First-principles data

When orthorhombic CaMn2O4 (calcium manganese oxide) (No. 70) is calculated with r²SCANh, the total spin moment is 0.00 μB per formula unit.

When monoclinic C7H10BN3 (No. 9) is calculated with r²SCAN+D4, the total spin moment is 0.00 μB per formula unit.